DFT results

We ran r2SCAN+SOC on Cu3GeN [Pm-3m] and found that its DOS near EF (about ±0.2 eV) is 0.460 states/eV per atom.
We ran MS-B86bl on Mg4YSc3Ir2 [Amm2] (-2.25% biaxial strain in the (010) plane, other dimensions held) and found that its DOS near EF (about ±0.2 eV) is 0.542 states/eV per atom, its strain energy is 8.537 meV/atom and its mean biaxial stress (tension positive) is -2.827 GPa.
When BaCuZn3 [I4mm, No. 107] is calculated with r2SCAN+SOC, the DOS near EF (about ±0.2 eV) is 0.565 states/eV per atom.
When indium(III) phosphide [P4/nmm, No. 129] is calculated with r2SCAN+D3(BJ) (remark: doubtful), the DOS near EF (about ±0.2 eV) is 0.356 states/eV per atom and the average band velocity magnitude at EF is 3.299 10⁵ m/s.
When Ta4Nb3 [P6/mmm] (-2.4% biaxial strain in the (0001) plane) is calculated with r2SCAN-L, the DOS near EF (about ±0.2 eV) is 0.851 states/eV per atom, the strain energy is 21.95 meV/atom and the mean biaxial stress (tension positive) is -8.541 GPa.
We ran SG4 on Nb2W4Mo3(10-10) [P-3m1, No. 164] (thickness t = 7.8 Å) and found that its DOS near EF (about ±0.2 eV) is 0.842 states/eV per atom.
When Ir2Cu2Ni [R-3m, No. 166] is calculated with HSE06, the DOS near EF (about ±0.2 eV) is 0.455 states/eV per atom, the spin polarization near the Fermi level is 1.47 % and the largest atomic spin magnetic moment is 1.149 μ_B.
We ran r²SCAN on AgTaTe3 [Cmcm, No. 63] and found that its DOS near EF (about ±0.2 eV) is 0.129 states/eV per atom.
We ran HSE06 on Y2RuZn [P4/mmm, No. 123] and found that its DOS near EF (about ±0.2 eV) is 0.560 states/eV per atom, its Hill shear modulus is 42.89 GPa, its VRH-averaged elastic modulus E is 109.5 GPa, its c11 is 162.2 GPa, its c12 is 48.66 GPa and its c13 is 54.17 GPa.
We ran HSE06 on La2GaTe [P4/mmm, No. 123] and found that its DOS near EF (about ±0.2 eV) is 0.719 states/eV per atom, its average band velocity magnitude at EF is 3.529 10⁵ m/s, its c11 is 69.10 GPa, its c12 is 76.79 GPa, its c13 is 13.87 GPa and its c33 is 133.8 GPa.
We ran PBEsol on tetragonal rutile vanadium(IV) oxide (under uniaxial strain of -0.75% in the [110] direction) and found that its DOS near EF (about ±0.2 eV) is 0.498 states/eV per atom, its spin polarization near the Fermi level is 85.05 %, its largest atomic spin magnetic moment is 0.808 μ_B, its strain energy is 0.844 meV/atom and its stress along the uniaxial loading direction (positive for tension) is -3.648 GPa.
When NiAl3 [Cmcm] is calculated with r²SCAN, the DOS near EF (about ±0.2 eV) is 0.274 states/eV per atom.
When Ni2Cu2Al3 [I4mm, No. 107] is calculated with TM, the DOS near EF (about ±0.2 eV) is 0.345 states/eV per atom.
When La4AgIn [P4/mmm] is calculated with LDA, the DOS near EF (about ±0.2 eV) is 1.302 states/eV per atom.
We ran BLYP on CaVIrGe2 [I-4m2, No. 119] and found that its DOS near EF (about ±0.2 eV) is 0.750 states/eV per atom, its spin polarization near the Fermi level is 55.07 % and its largest atomic spin magnetic moment is 0.849 μ_B.
We ran r²SCAN on LaAlSi [P-6m2, No. 187] and found that its DOS near EF (about ±0.2 eV) is 0.232 states/eV per atom.